First-principles data

compound  space group  case  method  result
YGaTe2  R-3m, no. 166  -  r2SCAN+rVV10  density of states at the Fermi level 0.014 per eV per atom
VAsO2Cl  P21/m, no. 11  -  HSE06  magnitude of the largest V magnetic moment within atomic spheres 2.29 Bohr magnetons
Gd2BiAuO6  P-1, no. 2  -  r2SCAN  number of electrons in occupied 5d states per Gd atom 1.2; occupied Gd 5d band center relative to the valence band maximum -3.60 eV; number of electrons in occupied 4f states per Gd atom 7.1; occupied Gd 4f band center relative to the valence band maximum -3.41 eV; number of electrons in occupied 6s states per Bi atom 1.8; occupied Bi 6s band center relative to the valence band maximum -8.35 eV
Cu3TaTeSe2S  Cm  holes  r2SCAN+SOC  thermoelectric power at 900 K and a carrier density of 1e+18 cm⁻³ 664 μV K⁻¹; thermoelectric power at 900 K and a carrier density of 1e+19 cm⁻³ 468 μV K⁻¹; thermoelectric power at 900 K and a carrier density of 1e+20 cm⁻³ 284 μV K⁻¹; thermoelectric power at 900 K and a carrier density of 1e+21 cm⁻³ 144 μV K⁻¹